monoclinic ordered RhSn₀.₅Si₀.₅ in P2₁/c by r²SCAN -> resistivity × MFP, worst axis 30.8 ×10⁻¹⁶ Ω m²
monoclinic Y₆SbTe₂Se₃ in C2/m by r2SCAN+rVV10 -> N(E_F) 0.39 per eV per atom
monoclinic V₉Mo₂ in C2/m by r²SCAN -> E_f -0.06 eV atom⁻¹
cubic KVN₂ in Fd-3m by HSE -> mean atomic volume 17.1 Å^3/atom
monoclinic C₁₀H₁₂MnN₂O₆ in C2/c by r2SCAN+rVV10 -> elastic tensor component C44 32.2 GPa, elastic tensor component C55 4.2 GPa, elastic tensor component C66 4.6 GPa, elastic tensor component C15 -1.3 GPa, elastic tensor component C25 -5.7 GPa, elastic tensor component C35 -7.6 GPa
orthorhombic KTlCdSiS₄ in I222 by r²SCAN (remark: doubtful) -> electron band mass 0.83 mₑ
monoclinic PtGeS₂Se in C2/m by optB88-vdW -> calculated energy gap 0.75 eV
BaLaCuO2(BO3) in P4bm, at 300 K by r²SCAN -> median speed of heat-carrying phonons along the highest-κ direction 2.1 km s⁻¹, median lifetime of heat-carrying phonons along the direction of highest thermal conductivity 3.9 ps
trigonal BaSn₂Te₃ in P-3m1 by r2SCAN and r2SCAN+rVV10 -> low-frequency dielectric constant 201.0
V3Co in Pm-3n, +2% biaxial strain in the (110) plane by GGA-PBEsol -> D(E) averaged from about 0.2 eV below to about 0.2 eV above E_F 0.806 states/eV per atom, strain energy 11.85 meV per atom, mean in-plane stress (negative in compression) 7.596 GPa
tetragonal cadmium(II) selenide in I4/m by r2SCAN+rVV10 -> main component V_zz of the EFG tensor at Cd 8.95 ×10²¹ V/m², (V_xx − V_yy)/V_zz at the Cd site 0.34, main component V_zz of the EFG tensor at Se 6.93 ×10²¹ V/m², (V_xx − V_yy)/V_zz at the Se site 0.97
rhombohedral K₄Er₃ScO₈ in R-3m, Er vacancy defect (Vac_Er) by r2SCAN with HSE06 band edges -> number of unpaired electrons outside 4f shells in charge state -2 1, number of unpaired electrons outside 4f shells in charge state -3 0.00
amorphous Hf87Lu13 oxynitride with 31% N by r2SCAN+rVV10 (remark: a learned potential made the glass) -> dielectric constant (electronic part) 5.26, static dielectric constant κ 22.5
MnV2S6 in C2/m by r2SCAN+rVV10 -> G 22.8 GPa, Young's modulus 58.2 GPa, Poisson's ratio 0.27, ρ_calc 3.53 g/cm^3, bulk modulus of elasticity 34.8 GPa, elastic anisotropy (universal index) 6.8
orthorhombic Tl₂YNpO₈ in Cmmm by r²SCAN -> energy above the convex hull 76 meV per atom, cohesion energy 5.03 eV atom⁻¹, ρ_calc 7.99 g/cm^3, DFT+SOC formation energy -2.094 eV atom⁻¹
tetragonal Au₄Ga₃ in I4/mmm by r²SCAN -> free-carrier plasma energy without interband screening 5.86 eV, minimum unscreened ħω_p over polarizations 4.10 eV, lowest volume plasmon energy E_p 10.88 eV, plasmonic figure of merit −ε′/ε″ at 633 nm 0.70, total solar absorptance of an opaque surface 27 %, visible light transmittance of a 10 nm film 18 %
Li4RuSbO6 in C2 by r2SCAN shifted to the HSE06 gap -> static index of refraction (electronic only) 2.05, ion-clamped dielectric constant 4.22, index of refraction at 589 nm 2.29, Δn (long-wavelength limit) 0.252, Δn at 589 nm 0.533, direct absorption onset at α = 1 μm⁻¹ 2.28 eV
tetragonal La₅AsSe₄ in I4/mmm by r2SCAN+rVV10 -> main component V_zz of the EFG tensor at As -0.32 ×10²¹ V/m², (V_xx − V_yy)/V_zz at the As site 0.00, As NQCC (absolute value) 2.40 MHz, highest-frequency As NQR line 1.20 MHz
monoclinic NaTlMg₂Cl₈ in P2/m by r²SCAN -> electron band mass 0.85 mₑ
tetragonal Tl₄Ru₂OCl₁₀ in I4/mmm by HSE -> calculated lowest direct bandgap 1.47 eV
tetragonal Pd₈Ga in I4/mmm by r²SCAN -> resistivity × MFP, worst axis 9.48 ×10⁻¹⁶ Ω m²
orthorhombic cadmium tin diphosphide in Pna2₁ by r²SCAN -> ρ_calc 4.76 g/cm^3, E_compound − E_competing phases -21 meV per atom, cohesion energy 2.95 eV atom⁻¹ [experimental value: CdSnP2 (chalcopyrite, I-42d): density = 4.86 g/cm³ (from lattice constants)]
monoclinic Sc₂OSe₂ in C2/m, electron carriers by r2SCAN with spin–orbit coupling -> thermopower at 600 K for a doping level of 1e+18 cm⁻³ -638 μV K⁻¹, thermopower at 600 K for a doping level of 1e+19 cm⁻³ -440 μV K⁻¹, thermopower at 600 K for a doping level of 1e+20 cm⁻³ -246 μV K⁻¹, thermopower at 600 K for a doping level of 1e+21 cm⁻³ -82 μV K⁻¹
tetragonal Rh₃Ir in I4/mmm by r²SCAN -> resistivity × MFP, worst axis 4.61 ×10⁻¹⁶ Ω m²